cubic GaNiRuLi in F-43m was studied in DFT-PBEsol, where its density of states within about 0.2 eV of the Fermi energy equals 0.869 states/eV per atom, its average electron speed at the Fermi level equals 3.587 10⁵ m/s, its isotropic shear modulus μ (Hill approximation) equals 64.49 GPa, its VRH Young's modulus equals 170.6 GPa, its elastic tensor component C11 equals 210.3 GPa and its elastic tensor component C12 equals 134.9 GPa.

Within DFT (r2SCAN), rhombohedral GaCuMgBa in R3m is found to have a Ba 5d PDOS at EF (states/eV/Ba atom) of 0.93, a Cu 3d PDOS at EF (states/eV/Cu atom) of 0.070, a Ga 4s PDOS at EF (states/eV/Ga atom) of 0.018 and a Ga 4p PDOS at EF (states/eV/Ga atom) of 0.46.

Within r²SCAN+rVV10, orthorhombic NaSnHPO4F in Pnma (remark: elastically unstable) is found to have an elastic stiffness C11 of 65.2 GPa, an elastic stiffness C12 of 17.5 GPa, an elastic stiffness C13 of 20.8 GPa, an elastic stiffness C22 of 112 GPa, an elastic stiffness C23 of 17.0 GPa and an elastic stiffness C33 of 67.2 GPa.

monoclinic AlNa3O3 in P2_1/c was studied in DFT (r2SCAN), where its zz component of the Al electric-field-gradient tensor in its principal axis system equals 3.34 ×10²¹ V/m², its Al quadrupolar asymmetry parameter ηQ equals 0.48, its size of the Al NMR quadrupolar coupling CQ equals 11.8 MHz and its position of the highest-frequency peak in the aluminum NQR spectrum equals 3.41 MHz.

Within DFT (r2SCAN), rhombohedral RhNi2Ba in R3m is found to have a Néel transition temperature of 282 K, a magnetic ordering temperature in the mean-field approximation of 415 K, a Curie-Weiss temperature θCW of 368 K, a spin-wave bandwidth of 833 meV and a maximum magnon velocity of 24 km s⁻¹.

a-Ta2O5-TiO2-La2O3 (molar ratio 34.8:51.9:13.3) was studied in r²SCAN with HSE06's shift (remark: a learned potential made the glass), where its computed Tauc gap equals 4.335 eV and its n(633 nm) equals 2.162.

Within DFT (r2SCAN), Ca3ZnIn2 in Cmmm is found to have a zz component of the Zn electric-field-gradient tensor in its principal axis system of -1.24 ×10²¹ V/m², a Zn quadrupolar asymmetry parameter ηQ of 0.46, a size of the Zn NMR quadrupolar coupling CQ of 3.66 MHz, a position of the highest-frequency peak in the zinc NQR spectrum of 1.06 MHz, a zz component of the In electric-field-gradient tensor in its principal axis system of 1.04 ×10²¹ V/m² and an In quadrupolar asymmetry parameter ηQ of 0.18.

Within r²SCAN+rVV10, monoclinic UBi2Na3Se6 in C2/m is found to have an absolute local spin moment on U including SOC of 2.48 μB.

Within r²SCAN+U, triclinic CrZnBi2O6 in P1 is found to have a mean net atomic charge of Bi from Bader analysis of 1.94 e, a mean net atomic charge of Zn from Bader analysis of 1.36 e, a mean net atomic charge of Cr from Bader analysis of 2.04 e and a mean net atomic charge of O from Bader analysis of -1.21 e.

Within r²SCAN shifted to the HSE06 gap, cubic Ca4Ag3CsF12 in Im-3 is found to have a refractive index n (λ → ∞) of 1.54, an optical dielectric constant of 2.37, a refractive index n (λ = 589 nm) of 1.55, an Abbe number Vd of 68, a lowest photon energy with direct absorption coefficient α_dir ≥ 1 μm⁻¹ of 5.49 eV and a computed blueshift of the absorption onset from the bandgap of 1.01 eV.

Within hybrid DFT (HSE06), Ga_Sb-Ga_Sb in cubic GaSb (remark: Ga_Sb(0) may not be converged) is found to have an association energy (> 0 is attractive) for p-type limit, EF = Ev of -0.01 eV and an association energy (> 0 is attractive) for neutral pair from neutral constituents of -0.01 eV.

orthorhombic PtPbO2 in Imma was studied in DFT (r2SCAN), where its computed direct band gap with SOC equals 0.27 eV.

Sc4InY2N7 in R-3m (at 4.5 GPa) was studied in DFT (r2SCAN), where its length of lattice vector a equals 3.268 Å, its c equals 55.70 Å, its ρ_calc equals 5.518 g/cm^3, its average distance from each atom to its closest neighbor equals 2.293 Å and its mean distance between the yttrium site and the 6 closest atoms equals 2.372 Å.

Within r²SCAN+rVV10, triclinic C18H18Eu2N2O22 in P-1 is found to have an in-plane effective mass of holes of 6.1 mₑ, a DOS effective mass m*_DOS (holes) of 5.2 mₑ, a Nv at room temperature of 3e+20 cm^-3, an E(VB) − E(VB−1) in the spin channel of the valence-band maximum of 0.05 eV and an energy separation between the spin-up and spin-down valence-band maxima of 0.13 eV.

Within DFT (r2SCAN), amorphous W80Cu15P5 alloy (remark: a learned potential made the glass; this method failed its lab check) is found to have a total thermal conductivity κ_tot at 100 K of 2.10 W/(m K), a total thermal conductivity κ_tot at 150 K of 2.98 W/(m K), a total thermal conductivity κ_tot at 200 K of 3.83 W/(m K), a total thermal conductivity κ_tot at 250 K of 4.66 W/(m K), a total thermal conductivity κ_tot at 400 K of 7.15 W/(m K) and a total thermal conductivity κ_tot at 500 K of 8.83 W/(m K).

orthorhombic Sn2Pd2Rh in Cmc2_1 was studied in DFT (r2SCAN), where its color coordinate L* equals 77, its CIELAB a* equals -1, its b* (CIELAB color) equals 4 and its C* value in CIELAB color space equals 4.

When unstrained Co2MnGe (L21, Fm-3m) is measured, the saturation moment per atom is 1.28 μB (spontaneous magnetisation at 4.2 or 5 K). Within OFR2, Heusler Co2MnGe (+1.6% uniaxial strain along [111], other dimensions held) is found to have a total magnetic moment per atom of 1.25 μB/atom.

Within HSE06 with spin–orbit coupling, AgCuIn2S4 in I-4 is found to have an undoped electrical conductivity over relaxation time at 900 K of 0.0030 ×10¹⁸ per Ω m s.

monoclinic SnAgP2Se6 in C2 was studied in r²SCAN+rVV10, where its modulus of rigidity equals 12.9 GPa, its Young's modulus (Y) equals 33.4 GPa, its Poisson's coefficient ν equals 0.29, its ρ_calc equals 5.01 g/cm^3, its bulk modulus equals 24.6 GPa and its universal anisotropy index A^U equals 1.7.

Within a dielectric-dependent hybrid with spin–orbit coupling, the interface of Ca0.5Sr0.5ZrO3 with Y0.5La0.5InO3 on LaScO3(001) is found to have a valence-band offset (Ca0.5Sr0.5ZrO3 minus Y0.5La0.5InO3) of -0.668 eV, a computed band gap Eg of Ca0.5Sr0.5ZrO3 of 6.005 eV and a computed band gap Eg of Y0.5La0.5InO3 of 4.787 eV.

Cu3OF5 in P-1 was studied in r²SCAN shifted to the HSE06 gap, where its computed blueshift of the absorption onset from the bandgap equals 0.24 eV, its lowest photon energy with direct absorption coefficient α_dir ≥ 10 μm⁻¹ equals 1.58 eV, its linear absorption coefficient (direct transitions, 589 nm) equals 47 per μm and its photovoltaic efficiency limit of a 0.5 μm film from direct optical transitions equals 25.3 %.

monoclinic C4H5EuN2O7S in P2_1/c was studied in r²SCAN+rVV10, where its elastic stiffness C46 equals -1.0 GPa.

Within DFT (r2SCAN), triclinic Sn5In in P-1 is found to have an elastic stiffness C45 of 0.8 GPa, an elastic stiffness C46 of 0.7 GPa and an elastic stiffness C56 of -5.9 GPa.

trigonal AlSiO3 in P-31m was studied in DFT (r2SCAN), where its bulk elastic modulus equals 167 GPa.